Calculated properties

According to r²SCAN+rVV10 with HSE06 band edges, aluminum(110)/tin selenide (100) (Pnma) (remark: this method failed a lab check: a barrier's change between two metals on one substrate) has an electron barrier of 0.263 eV and a hole barrier of 0.720 eV.
At the r²SCAN with HSE06 band edges level, PtZn on GaN(000-1) (remark: this method failed its lab check) shows an electron barrier of 1.65 eV and a hole barrier of 1.50 eV.
At the r²SCAN+rVV10 with HSE06 band edges level, silver(110)/silver orthosilicate (111) (remark: this method failed a lab check: a barrier's change between two metals on one substrate) shows an electron barrier of 0.767 eV and a hole barrier of 1.03 eV.
According to r²SCAN+rVV10 with HSE06 band edges, P6422 TaSi2(0001) on P63mc CdSe(10-10) (remark: this method failed a lab check: a barrier's change between two metals on one substrate) has an electron barrier of 0.12 eV and a hole barrier of 1.34 eV.
At the r²SCAN with HSE06 band edges level, c-BN(001) contacted by La2Ni3 (remark: this method failed its lab check) shows an electron barrier of 4.18 eV and a hole barrier of 1.60 eV.
According to r²SCAN+rVV10 with HSE06 band edges, the interface between rhodium(001) and magnesium orthosilicate (100) (olivine type) has an electron barrier of 3.61 eV.
At the r²SCAN+rVV10 with HSE06 band edges level, PrMg(100)/orthorhombic strontium zirconate (101), fit 2 (remark: this method failed a lab check: a barrier's change between two metals on one substrate; 4f levels left out) shows an electron barrier of 0.332 eV and a hole barrier of 4.97 eV.
According to r²SCAN+rVV10 with HSE06 band edges, ML indium monoselenide contacted by cadmium(10-10) (remark: this method failed a lab check: a barrier's change between two contacts, against spectra) has an electron barrier of 0.159 eV and a hole barrier of 2.253 eV.
According to r²SCAN+rVV10 with HSE06 band edges, praseodymium dihydride (110)/calcium bromide (110) (remark: this method failed a lab check: a barrier's change between two metals on one substrate; 4f levels left out) has an electron barrier of 0.744 eV and a hole barrier of 5.14 eV.
According to r²SCAN+rVV10 with HSE06 band edges, La10Si8O3(10-10)/SrGa4O7(100) (remark: this method failed a lab check: a barrier's change between two metals on one substrate) has an electron barrier of 0.56 eV and a hole barrier of 3.81 eV.
According to r²SCAN with HSE06 band edges, zinc telluride (110) contacted by MoAl5 (remark: this method failed its lab check) has an electron barrier of 1.14 eV and a hole barrier of 0.82 eV.
At the r²SCAN+rVV10 with HSE06 band edges level, K(110) on PbWO4(101) (scheelite structure) shows an electron barrier of 0.80 eV.
At the r²SCAN+rVV10 with HSE06 band edges level, Na(110) on Y2Si2O7(110) (thortveitite structure) shows an electron barrier of 1.16 eV.
At the r²SCAN+rVV10 with HSE06 band edges level, the interface between Cu3Au(111) and titanium dioxide (101) (anatase structure) shows an electron barrier of 0.21 eV.
At the r²SCAN+rVV10 with HSE06 band edges level, NbGa3(001)/Ga2AsP(100) [zincblende (110)] (remark: this method failed a lab check: a barrier's change between two metals on one substrate) shows an electron barrier of 1.06 eV and a hole barrier of 0.70 eV.
According to r²SCAN+rVV10 with HSE06 band edges, scandium monosulfide (100)/strontium oxide (100) (remark: this method failed a lab check: a barrier's change between two metals on one substrate) has an electron barrier of -0.0539 eV and a hole barrier of 4.83 eV.
At the r²SCAN+rVV10 with HSE06 band edges level, P4/mmm TiAlN2(001) [rock salt (100)] on Pnma SrZrO3(010) (remark: this method failed a lab check: a barrier's change between two metals on one substrate) shows an electron barrier of 1.27 eV and a hole barrier of 4.04 eV.
According to r²SCAN with HSE06 band edges, InGaAs2(110) contacted by ScAg (remark: this method failed its lab check) has an electron barrier of -0.15 eV and a hole barrier of 0.67 eV.
According to r²SCAN+rVV10 with HSE06 band edges, gold(100)/cubic gallium nitride (100) (remark: this method failed a lab check: a barrier's change between two metals on one substrate) has an electron barrier of 1.02 eV and a hole barrier of 1.99 eV. Measurements on Au on GaN find a Schottky barrier for electrons of 0.844 eV (film, unintentionally doped n-type, HVPE, current-voltage) and a Schottky barrier for holes of 1.9 eV (chemically cleaned, air-exposed surface, SXPS).
At the r²SCAN+rVV10 with HSE06 band edges level, Ti2AlC(0001)/yttrium orthoferrite (110) (remark: this method failed a lab check: a barrier's change between two metals on one substrate) shows an electron barrier of 0.95 eV and a hole barrier of 2.68 eV.
According to r²SCAN+rVV10 with HSE06 band edges, the interface between titanium(0001) and hafnium oxide (210) (polar orthorhombic hafnia structure) has an electron barrier of 1.64 eV.
According to r²SCAN+rVV10 with HSE06 band edges, Ti2InN(10-10)/Ag2GeS3(100) (remark: this method failed a lab check: a barrier's change between two metals on one substrate) has an electron barrier of 0.32 eV and a hole barrier of 1.30 eV.
According to r²SCAN+rVV10 with HSE06 band edges, trinickel phosphide (100)/SnF3(100) (remark: this method failed a lab check: a barrier's change between two metals on one substrate) has an electron barrier of 1.17 eV and a hole barrier of 2.80 eV.
According to r²SCAN+rVV10 with HSE06 band edges, scandium trialuminide (110)/calcium pyroniobate (110) (remark: this method failed a lab check: a barrier's change between two metals on one substrate) has an electron barrier of 0.42 eV and a hole barrier of 2.51 eV.
According to r²SCAN with HSE06 band edges, CaBi2 on diamond(001) (remark: this method failed its lab check) has an electron barrier of 4.25 eV and a hole barrier of 1.05 eV.
At the r²SCAN+rVV10 with HSE06 band edges level, the interface between gold(111) and hafnium oxide (210) (polar orthorhombic hafnia structure) shows an electron barrier of 3.37 eV. When Au on HfO2 is measured, the Schottky barrier for electrons is 3.7 eV (ALD film on (100) Si, internal photoemission).
At the r²SCAN+rVV10 with HSE06 band edges level, the interface between platinum(001) and barium fluoride (110) (fluorite type) shows an electron barrier of 4.91 eV.
At the r²SCAN with HSE06 band edges level, diamond(111) contacted by zinc (remark: this method failed its lab check) shows an electron barrier of 4.30 eV and a hole barrier of 1.00 eV. In the lab, Zn on C (diamond) shows a Schottky barrier for holes of 0.92 eV ((001) face, hydrogen-terminated surface, I-V).
At the r²SCAN+rVV10 with HSE06 band edges level, molybdenum(110)/barium oxide (100) (remark: this method failed a lab check: a barrier's change between two metals on one substrate) shows an electron barrier of 0.19 eV and a hole barrier of 3.03 eV.
According to r²SCAN with HSE06 band edges, cadmium telluride (001) contacted by strontium (remark: this method failed a lab check: a barrier's change between two contacts on one III–V crystal; this method failed a lab check: a barrier's change between two nitrides or other such compounds on Si or Ge) has an electron barrier of -0.47 eV and a hole barrier of 1.71 eV.
At the r²SCAN+rVV10 with HSE06 band edges level, gold(111)/monoclinic HZO(001) [ferroelectric hafnia (100)], fit 3 (remark: this method failed a lab check: a barrier's change between two metals on one substrate) shows an electron barrier of 1.77 eV and a hole barrier of 3.95 eV.
According to r²SCAN+rVV10 with HSE06 band edges, P63/mmc Ti2GaN(0001) on 4H SiC(0001)B, fit 3 (remark: this method failed a lab check: a barrier's change between two metals on one substrate) has an electron barrier of 0.660 eV and a hole barrier of 2.48 eV.